Within optB88-vdW, wurtzite ZnS (space group #186) is found to have a cell volume V of 81.94 Å³, a number of atoms in the cell of 4 and a volume per atom of 20.49 Å³.